PBE predicts that LuNi (space group Pnma) has a conventional cell volume (Z = 4) of 151.8 Å³.
r2SCAN predicts that Zn2PBr (space group I-42d) has a conventional cell volume of 373.9 Å³ and a number of atoms in the cell of 16.
r2SCAN predicts that Sc3VRu4 (space group P4/mmm) has a conventional cell volume of 123.9 Å³ and a number of atoms in the cell of 8.
r2SCAN+U gives CaLaCuFeO6 (space group Pc) a conventional cell volume (20 atoms) of 224.8 Å³ and a volume per atom of 11.24 Å³.
LDA predicts that Sc2InN3 (space group P-3m1) has a conventional cell volume (6 atoms) of 68.47 Å³.
PBE+D3(BJ) predicts that rutile SnO2 has a conventional cell volume (Z = 2) of 75.92 Å³.
r2SCAN+rVV10 gives FeCd3Zn4Sn8Sb16 (space group I-4) a conventional cell volume of 2063 Å³ and a number of formula units Z of 2.
r2SCAN gives Ru2Ir3 (space group C2/c) a conventional cell volume (20 atoms) of 278.4 Å³.
r2SCAN+rVV10 gives KNa4Cl5 (space group R-3m) a conventional cell volume (hexagonal axes) of 694.2 Å³ and a number of formula units Z of 3.
PBEsol predicts that α-Tl has a conventional cell volume (2 atoms) of 57.18 Å³.
PET-OMAD-S (machine-learned potential) predicts that SnSi5 (space group I-4m2) has a conventional cell volume of 265.3 Å³ and a number of atoms in the cell of 12.
r2SCAN+rVV10 predicts that YPuNBr3 (space group C2/m) has a conventional cell volume (Z = 4) of 626.4 Å³.